Calculated properties

AgCdCuGeSe4 in I-4, No. 82, V_Se, defect formation energy minimized over growth conditions | r2SCAN+rVV10 with HSE06 band edges (remark: further charges may be stable) | defect formation energy at the valence band maximum (q = 0): 1.43 eV | defect formation energy at the valence band maximum (q = -1): 2.49 eV | defect formation energy at the valence band maximum (q = -2): 3.78 eV
CrMn3O8 in R-3m, No. 166 | r2SCAN+U+rVV10 | theoretical VBM–CBM gap: 0.6 eV
Cu3Lu5O12 in P1, No. 1 | r2SCAN+U | shear modulus of elasticity: 70 GPa | Young's modulus: 183 GPa
La2OSc2Sn2 in I4/mmm, No. 139, (001) facet, La termination above Sn | DFT (r2SCAN) | outward displacement of the outermost La atoms relative to the slab centre: -0.18 Å